First-principles data

compound	symmetry	method	result
ordered Mg₀.₅Cd₀.₅Te	No. 160	Boltzmann equation in r²SCAN+rVV10	Wigner coherence term as a fraction of the total lattice thermal conductivity at 300 K (r2SCAN, Boltzmann transport) 1.00 %; κL anisotropy (max/min) at 300 K from the r²SCAN phonon BTE 1.15; minimum over directions of the lattice thermal conductivity κl at 300 K from r2SCAN Boltzmann transport 5.27 W m⁻¹ K⁻¹; average phonon broadening relative to mode frequency at 300 K from the BTE with the r2SCAN functional 1.40 %; r²SCAN+rVV10 κl,avg at T = 300 K 5.8 W m⁻¹ K⁻¹
ordered Cd₀.₈Zn₀.₂O	No. 160	Boltzmann equation in r²SCAN	Wigner coherence term as a fraction of the total lattice thermal conductivity at 300 K (r2SCAN, Boltzmann transport) 3.53 %; κL anisotropy (max/min) at 300 K from the r²SCAN phonon BTE 1.73; minimum over directions of the lattice thermal conductivity κl at 300 K from r2SCAN Boltzmann transport 4.41 W m⁻¹ K⁻¹; average phonon broadening relative to mode frequency at 300 K from the BTE with the r2SCAN functional 2.33 %; orientationally averaged κ_lat at 300 K from r2SCAN 6.55 W m⁻¹ K⁻¹
BaGa4O7	C2/c	Boltzmann equation in r²SCAN	Wigner coherence term as a fraction of the total lattice thermal conductivity at 300 K (r2SCAN, Boltzmann transport) 8.34 %; κL anisotropy (max/min) at 300 K from the r²SCAN phonon BTE 1.67; minimum over directions of the lattice thermal conductivity κl at 300 K from r2SCAN Boltzmann transport 3.70 W m⁻¹ K⁻¹; average frequency-normalised phonon broadening at 300 K at the r2SCAN level 1.9 %; Tr(κL)/3 at 300 K from DFT (r2SCAN) and the Boltzmann transport equation 4.62 W m⁻¹ K⁻¹
Sn₃Ba₂O₈	No. 12	Boltzmann equation in r²SCAN	Wigner coherence term as a fraction of the total lattice thermal conductivity at 300 K (r2SCAN, Boltzmann transport) 3.39 %; κL anisotropy (max/min) at 300 K from the r²SCAN phonon BTE 1.57; minimum over directions of the lattice thermal conductivity κl at 300 K from r2SCAN Boltzmann transport 5.14 W m⁻¹ K⁻¹; average phonon broadening relative to mode frequency at 300 K from the BTE with the r2SCAN functional 1.75 %; Tr(κL)/3 at 300 K from DFT (r2SCAN) and the Boltzmann transport equation 6.58 W m⁻¹ K⁻¹; isotropically averaged lattice contribution to the thermal conductivity for a crystallite size of 20 nm at 300 K (DFT, r2SCAN) 2.3 W m⁻¹ K⁻¹
ordered In₀.₂Ga₀.₈As	No. 44	Boltzmann equation in r²SCAN+rVV10	Wigner coherence term as a fraction of the total lattice thermal conductivity at 300 K (r2SCAN, Boltzmann transport) 1.25 %; κL anisotropy (max/min) at 300 K from the r²SCAN phonon BTE 1.40; minimum over directions of the lattice thermal conductivity κl at 300 K from r2SCAN Boltzmann transport 17.49 W m⁻¹ K⁻¹; average phonon broadening relative to mode frequency at 300 K from the BTE with the r2SCAN functional 0.64 %; r²SCAN+rVV10 κl,avg at T = 300 K 20.8 W m⁻¹ K⁻¹